DFT results

Q: What does r2SCAN+SOC give for the (110) surface of CaZrIr2 [P4/mmm] (4.5 Å film)?
A: The WF is 3.48 eV.

Q: What does PBEsol+U give for monoclinic vanadium(III) oxide [C2/c] (remark: without LO-TO splitting)?
A: The highest optical phonon frequency at Γ is 645 cm⁻¹.

Q: What does r2SCAN meta-GGA give for rhombohedral Y8C3OS3 [R-3m]?
A: The mean net atomic charge of Y from Bader analysis is 1.74 e, the mean net atomic charge of C from Bader analysis is -2.36 e, the mean net atomic charge of O from Bader analysis is -1.54 e and the mean net atomic charge of S from Bader analysis is -1.58 e.

Task: estimate the r2SCAN+U+rVV10 result for orthorhombic LuCuO3 [Cmcm] (remark: the magnetic order is undecided).
Answer: magnetic moment 0.13 μ_B/atom

Q: What does r2SCAN meta-GGA give for tetragonal Ag12Zn3Ga [P4/mmm]?
A: The ε″ (interband, 0.5 eV) is 96, the ε″ (interband, 0.75 eV) is 33, the ε″ (interband, 1 eV) is 15, the ε″ (interband, 1.25 eV) is 8.8, the ε″ (interband, 1.5 eV) is 7.3 and the ε″ (interband, 2 eV) is 6.3.

Q: What does r2SCAN+rVV10 give for monoclinic PtSe2Br2 [C2/m]?
A: The mean Pt Bader volume is 17.4 Å3, the mean Se Bader volume is 21.9 Å3 and the mean Br Bader volume is 31.1 Å3.

Q: What does GGA-PBEsol give for monoclinic Hg6S2SeTe3 [C2/m]?
A: The ΔE_f is -0.08 eV atom⁻¹.

Task: estimate the r2SCAN+rVV10 with HSE06 band edges result for a Sb antisite on the Cd site in tetragonal CdSiSb2 [I-42d] (remark: further charges may be stable).
Answer: ZPL energy for hole capture by the -1 charge state 0.51 eV, E_rel (h⁺ capture at q = -1) 0.17 eV, ⟨ħω⟩ (h⁺ capture, initial q = -1) 13 meV, lower limit on the Huang–Rhys factor for hole capture by a center of charge -1 13.1, classical hole capture barrier from the configuration coordinate diagram (initial charge -1) 0.16 eV and peak emission energy E_em for hole capture at charge -1 (if radiative) 0.34 eV

Q: What does r2SCAN+U give for monoclinic KUSiO5 [C2/c]?
A: The electric field gradient V_zz at K is -3.43 ×10²¹ V/m², the η_Q(K) is 0.93, the magnitude of C_Q(K) is 5.00 MHz, the highest NQR transition frequency for K is 2.84 MHz, the electric field gradient V_zz at Si is -0.57 ×10²¹ V/m² and the η_Q(Si) is 0.40.

Task: estimate the r2SCAN + spin-orbit coupling result for p-type carriers in monoclinic CaTi(PO4)2 [C2/m].
Answer: peak τ-scaled power factor σS²/τ at 300 K 17 ×10¹⁰ W/(m K² s), peak τ-scaled power factor σS²/τ at 600 K 27 ×10¹⁰ W/(m K² s) and peak τ-scaled power factor σS²/τ at 900 K 32 ×10¹⁰ W/(m K² s)

Q: What does r2SCAN+rVV10 give for monoclinic TlBaPS4 [P21/m]?
A: The C11 is 41.1 GPa, the C12 is 10.0 GPa, the C13 is 13.1 GPa, the C22 is 61.6 GPa, the C23 is 12.9 GPa and the C33 is 30.7 GPa.

Task: estimate the r2SCAN meta-GGA result for tetragonal Hf5Au3 [P4/mmm].
Answer: logarithmic volume derivative of the magnetic moment 0.71 and hydrostatic bulk modulus 145 GPa

Task: estimate the r2SCAN meta-GGA result for TiV2Ga [Ama2].
Answer: bulk elastic modulus 125 GPa

Task: estimate the r2SCAN meta-GGA result for monoclinic TlCrP2S7 [C2].
Answer: electric field gradient V_zz at Tl 8.71 ×10²¹ V/m², η_Q(Tl) 0.78, electric field gradient V_zz at Cr -0.76 ×10²¹ V/m², η_Q(Cr) 0.07, magnitude of C_Q(Cr) 2.77 MHz and highest NQR transition frequency for Cr 1.38 MHz

Q: What does HSE06 hybrid DFT give for tetragonal calcium titanium oxide [I4/mcm] (uniaxial strain ε = -1.5% along [110])?
A: The average transverse strain is 0.300 %.

Q: What does HSE06 hybrid DFT give for tetragonal Cd4TeSe3 [I-42m]?
A: The magnetic moment is 0.00 μ_B/atom.

Task: estimate the GGA-PBEsol result for monoclinic Cs4Ca2TeS3 [Cm].
Answer: relative permittivity ε_r (electronic contribution, averaged over directions) 3.798 and zero-frequency electronic refractive index (directional average) 1.949

Q: What does r2SCAN+rVV10 give for monoclinic Rb2La2NpS6 [C2/m]?
A: The magnetic moment on the neptunium atom is 2.94 μB.

Task: estimate the r2SCAN+rVV10 result for monoclinic sodium yttrium chloride [P21/c].
Answer: centroid of the Na-projected phonon DOS 139 cm⁻¹, centroid of the Y-projected phonon DOS 156 cm⁻¹ and centroid of the Cl-projected phonon DOS 149 cm⁻¹

Q: What does r2SCAN+rVV10 give for triclinic C14H13N3O7Zn [P-1]?
A: The electric field gradient V_zz at Zn is 6.06 ×10²¹ V/m², the η_Q(Zn) is 0.16, the magnitude of C_Q(Zn) is 17.9 MHz and the highest NQR transition frequency for Zn is 5.33 MHz.

Task: estimate the r2SCAN meta-GGA result for a random alloy of Sn0.738Zr0.262O2 [P42/mnm].
Answer: mean atomic volume 12.3 Å3/atom

Task: estimate the r2SCAN meta-GGA result for orthorhombic CaLaPtAu [Amm2].
Answer: partial DOS of Ca 3d states at E_F per eV and Ca atom 0.41, partial DOS of La 5d states at E_F per eV and La atom 1.04, partial DOS of La 4f states at E_F per eV and La atom 0.10, partial DOS of Pt 5d states at E_F per eV and Pt atom 0.11 and partial DOS of Au 5d states at E_F per eV and Au atom 0.046

Task: estimate the HSE06 hybrid DFT result for monoclinic Rb2(H6TeO6)(SO4) [P21/c].
Answer: calculated minimum direct energy gap 5.50 eV, calculated band gap with SOC 5.49 eV and calculated min. direct gap (incl. SOC) 5.51 eV

Q: What does r2SCAN meta-GGA give for tetragonal BeCdHg2Te4 [I-4]?
A: The calculated energy band gap is 0.79 eV.

Task: estimate the r2SCAN meta-GGA result for tetragonal Nd4Si2O7S3 [I41/amd].
Answer: ΔE_f -3.16 eV atom⁻¹

Task: estimate the vdW-DF-C09 result for a neutral Se vacancy (6-fold site) in Sn3Se4 [R-3m] (28-atom cell, Se-rich) (remark: doubtful: it includes the strain energy of another functional's geometry).
Answer: formation energy 1.29 eV

Q: What does HSE06 hybrid DFT give for Cd2OS [I-42d]?
A: The calculated minimum direct energy gap is 1.32 eV and the calculated band gap with SOC is 1.32 eV.

Task: estimate the r2SCAN meta-GGA result for Ca2Ir4GaP3 [P-4m2].
Answer: mean net atomic charge of Ca from Bader analysis 1.41 e, mean net atomic charge of Ir from Bader analysis -0.73 e, mean net atomic charge of Ga from Bader analysis 0.65 e and mean net atomic charge of P from Bader analysis -0.19 e

Task: estimate the r2SCAN with HSE06 band edges result for MoRh3 on top of SiGe(110) (remark: this method failed its lab check).
Answer: Φ_Bn 0.70 eV and Φ_Bp 0.33 eV

Task: estimate the HSE06 hybrid DFT result for fluorite-type lanthanum dihydride [Fm-3m] ((110) plane strained biaxially by +1%).
Answer: N(E) within ~0.2 eV of E_F 0.249 states/eV per atom, mean magnitude of the group velocity on the Fermi surface 6.486 10⁵ m/s, E(ε) − E(0) 1.314 meV/atom and mean in-plane normal stress in the tension-positive convention 1.395 GPa

Task: estimate the r2SCAN+rVV10 shifted to the HSE06 gap result for Cu(C4H4N2)(SCN) [P21].
Answer: refractive index n for 589 nm light polarised nearly normal to the b–c plane 1.78, 589 nm refractive index for polarization 7° off the c-axis 2.07 and RI at 589 nm (along b) 2.39

Task: estimate the r2SCAN meta-GGA result for the trigonal ZnInON (20-21) surface [P3m1].
Answer: γ_surf 1.42 J m⁻²